Crystal & Symmetry & Functional & Result \\
\hline
AgZnCdTlS4 & I-4 & MACE-MPA-0 (machine-learned potential) & volume of the unit cell 394.0 Å³; number of formula units Z 2 \\
Sc₂Se₃ (scandium sesquiselenide) & Pnma, no. 62 & DFT-PBE & cell volume V 426.4 Å³; number of atoms in the cell 20; volume per atom 21.32 Å³ \\
Hf₂TiSe₆ & C2/m, no. 12 & rev-vdW-DF2 & unit cell volume 427.9 Å³; number of atoms in the cell 18; volume per atom 23.77 Å³ \\
Sc₃Ge₇ & Cmmm, no. 65 & r2SCAN+rVV10 & unit cell volume (20 atoms) 358.4 Å³; volume per atom 17.92 Å³ \\
L-Mg₂NF & - & SevenNet-l3i5 (machine-learned potential) & conventional cell volume (16 atoms) 180.9 Å³ \\
HoGa₂ (holmium digallide) & P6/mmm, no. 191 & DFT (r2SCAN) & unit cell volume 61.23 Å³; number of atoms in the cell 3 \\
ZrMo₂C & P6₃/mmc, no. 194 & PET-OMat-S (machine-learned potential) & unit-cell volume (8 atoms) 121.3 Å³; volume per atom 15.16 Å³ \\
SeOBr2 & P-1 & PBE+D3 & unit cell volume 236.1 Å³; number of formula units Z 2 \\